Computed values

At the DFT-r2SCAN level, SrLa5Ag6 (Cmmm) shows an imaginary part of the interband dielectric function at 3 eV of 7.0 and an imaginary part of the interband dielectric function at 5 eV of 7.9.
According to SevenNet-0 (machine-learned potential), Cu1 Ni1 Si2 Zr1 (I4̄m2) has a ΔH_f of -0.7 eV per atom.
According to DFT-r2SCAN, B2 C1 La1 (Pbam) has an intensity reflection coefficient at 450 nm of 35 %, an intensity reflection coefficient at 550 nm of 40 %, an intensity reflection coefficient at 633 nm of 41 % and an intensity reflection coefficient at 650 nm of 41 %.
At the DFT-HSE06 level, Bi4 Se1 Te5 (Cm) shows a calculated minimum vertical gap between the valence and conduction bands of 0.83 eV.
According to DFT-r2SCAN, K2ErIO6 (R-3m) has a conduction-band effective mass of 0.84 m₀.
At the DFT-r2SCAN level, Ir3 Ta1 Ti2 (Pmma) shows a ħω_p of 3.91 eV, a r.m.s. Fermi speed of 3.21 ×10⁵ m/s, an interconnect figure of merit ρλ of 11.7 ×10⁻¹⁶ Ω m², a plasma frequency along the direction where it is lowest of 3.22 eV, a largest intraband plasma frequency of 4.80 eV and a best-axis ρλ of 8.51 ×10⁻¹⁶ Ω m².
At the DFT-r2SCAN level, Sr2Pt3GaGe4 (P-4m2) shows an electronic DOS at the Fermi energy of 0.37 per eV per atom.
According to DFT-HSE06, O3-NaCoO₂ has a calculated band-gap energy of 4.1 eV.
At the r2SCAN with HSE06 band edges level, Mn on Sn's site in Sr6SnO8 (Fm-3m) (remark: further charges may be stable) shows an emission FWHM at room temperature for electron capture in charge state +1 of 0.55 eV.
At the DFT-r2SCAN level, Cr2 Ga1 S8 Ti2 (Imm2) shows a Ga 4s electron count per atom (filled states) of 1.0, a centre of gravity of the occupied Ga 4s states with respect to the Fermi energy of -8.88 eV, a Ga 4p electron count per atom (filled states) of 1.6, a Cr 3d electron count per atom (filled states) of 4.7, a centre of gravity of the occupied Cr 3d states with respect to the Fermi energy of -3.00 eV and a Ti 3d electron count per atom (filled states) of 2.7.
At the r2SCAN+U level, Ni1 O4 Sc1 Zn1 (C2/c) shows a B/G of 2.49, a compressional wave velocity of 7.15 km s⁻¹, a v_t of 3.66 km s⁻¹, an average acoustic velocity of 4.10 km s⁻¹, a T_D of 551 K and a κ_L,min of 1.6 W m-1 K-1.
At the SevenNet-l3i5+D3(BJ) (machine-learned potential) level, Cd6 S2 Se1 Te3 (P1) (on the lattice of Hg6S2Te3Se) (remark: without LO-TO splitting) shows an ω_max(Γ) of 253 cm^-1.
At the r2SCAN with HSE06 band edges level, Mg on Cu's site in stannite Cu2CdSnS4 (I-42m) (in the growth that favours it most) shows a formation energy ΔE_f with the Fermi level at the center of the bandgap of 0.36 eV.
At the DFT-r2SCAN level, B1 Pt1 V1 (Cmcm) shows an electronic DOS at the Fermi energy of 0.58 per eV per atom.
According to DFT-r2SCAN, InGa3AsSb3 (Cm) (at 6 GPa) has a softest optical mode frequency at q = 0 (negative if unstable) of 45.98 cm^-1.
According to r2SCAN+rVV10, Ac2 Te6 Tl3 Y1 (C2/m) has an E above hull of 25 meV/atom, a crystal binding energy relative to isolated atoms of 4.13 eV per atom, a density of 7.03 g/cc and an energy of formation including the spin-orbit interaction of -1.251 eV per atom.
According to r2SCAN+rVV10, C10H10CdCl2N2 (P21/c) has an electron effective mass along the a axis of 2.6 m₀, an electron effective mass along b of 5.4 m₀ and an effective mass of electrons along the ab-plane normal of 40 m₀.
According to r2SCAN with spin–orbit coupling, K1 S1 Si1 Te2 Tl1 (C2/m) has a valence-band spin splitting of 0.00 meV, a VB spin-splitting coefficient α of 0.00 eV Å, a spin-orbit-induced spin splitting in the conduction band of 0.00 meV and a linear spin-splitting coefficient of the conduction band of 0.00 eV Å.
At the PBEsol+D3(BJ) level, AlB2P3 (P3m1) (-1.5% uniaxial strain along [0001]) (remark: doubtful: the gap is so narrow that the bands may be crossed or inverted) shows a calculated band-gap energy of 0.1 eV.
At the PBEsol+DMFT level, B1 Co2 La1 P1 (I4mm) shows a maximum dynamically screened moment of a d shell in the paramagnetic state of 0.129 Bohr magnetons and a maximum instantaneous local moment of a d shell of 1.403 Bohr magnetons.
At the PET-OMAD-S (machine-learned potential) level, Hf2 Pd1 Pt3 (P4mm) shows a softest optical mode frequency at q = 0 (negative if unstable) of 68.05 cm^-1.
According to DFT-r2SCAN, ScPdP (P21/m) has an electronic DOS at the Fermi energy of 0.14 per eV per atom.
At the r2SCAN+rVV10 and r2SCAN level, Rb2AgNbSe4 (Fddd) shows a wavenumber of the most intense infrared band of 310 cm^-1, a band strength A of the most intense IR absorption of 260 km/mol, a total infrared absorption intensity of 648 km/mol and an ω_LO,max of 325 cm^-1.
At the r2SCAN+rVV10 with HSE06 band edges level, interstitial H in Sr3P4 (Fdd2) (in the growth that favours it most) (remark: further charges may be stable) shows a formation energy ΔE_f with the Fermi level at the center of the bandgap of 1.12 eV.